r2SCAN+rVV10 with HSE06 band edges predicts that the rhombohedral MgCO3(10-14)/tetragonal CuBSe2(110) interface has a band offset VBM(MgCO3) − VBM(CuBSe2) of -3.76 eV and a band offset CBM(MgCO3) − CBM(CuBSe2) of 1.04 eV.
r2SCAN+rVV10 with HSE06 band edges predicts that Ia-3 Sc2O3(110) on R-3c GaF3(10-14) has a band offset VBM(Sc2O3) − VBM(GaF3) of 2.67 eV and a band offset CBM(Sc2O3) − CBM(GaF3) of 0.59 eV.
r2SCAN+rVV10 with HSE06 band edges gives P-4m2 InGaP2(112) [zincblende (110)] on R-3m KPrS2(10-14) (remark: 4f levels left out) a band offset VBM(InGaP2) − VBM(KPrS2) of 1.15 eV and a band offset CBM(InGaP2) − CBM(KPrS2) of -0.14 eV.
r2SCAN+rVV10 with HSE06 band edges gives the trigonal CaZn2P2(0001)/cubic GaP(111)B interface a band offset VBM(CaZn2P2) − VBM(GaP) of 0.68 eV and a band offset CBM(CaZn2P2) − CBM(GaP) of -0.04 eV.
r2SCAN+rVV10 with HSE06 band edges gives P42/mnm SnO2(100) on Pmn21 Cu2MgSiS4(110) a band offset VBM(SnO2) − VBM(Cu2MgSiS4) of -2.91 eV and a band offset CBM(SnO2) − CBM(Cu2MgSiS4) of -3.16 eV.
r2SCAN+rVV10 with HSE06 band edges gives the tetragonal K2PtCl4(001)/cubic KCl(100) interface a band offset VBM(K2PtCl4) − VBM(KCl) of 1.61 eV and a band offset CBM(K2PtCl4) − CBM(KCl) of -1.91 eV.
r2SCAN+rVV10 predicts that P-4m2 Ga2AsP(100) [zincblende (110)] on P-4m2 InGaP2(112) [zincblende (110)], fit 3 (remark: not checked against measurements) has a band offset VBM(Ga2AsP) − VBM(InGaP2) of 0.15 eV and a band offset CBM(Ga2AsP) − CBM(InGaP2) of 0.15 eV.
r2SCAN+rVV10 with HSE06 band edges predicts that the cubic LaP(100)/orthorhombic BaCu2Se2(100) interface has a band offset VBM(LaP) − VBM(BaCu2Se2) of 0.81 eV and a band offset CBM(LaP) − CBM(BaCu2Se2) of -0.81 eV.
r2SCAN+rVV10 with HSE06 band edges gives the trigonal HfS2(0001)/tetragonal SnO(001) interface a band offset VBM(HfS2) − VBM(SnO) of -1.65 eV and a band offset CBM(HfS2) − CBM(SnO) of -0.0418 eV.
r2SCAN+rVV10 with HSE06 band edges predicts that R-3m RbNdSe2(10-14) on R-3c Al2O3(11-23) (remark: 4f levels left out) has a band offset VBM(RbNdSe2) − VBM(Al2O3) of 2.32 eV and a band offset CBM(RbNdSe2) − CBM(Al2O3) of -3.37 eV.
r2SCAN+rVV10 with HSE06 band edges predicts that the cubic HfO2(111)/cubic SiC2N4(111) interface has a band offset VBM(HfO2) − VBM(SiC2N4) of -1.11 eV and a band offset CBM(HfO2) − CBM(SiC2N4) of -1.24 eV.
r2SCAN+rVV10 with HSE06 band edges gives Ibam Ba2ZnAs2(010) on F-43m ZnSe(110) a band offset VBM(Ba2ZnAs2) − VBM(ZnSe) of 0.744 eV and a band offset CBM(Ba2ZnAs2) − CBM(ZnSe) of -0.482 eV.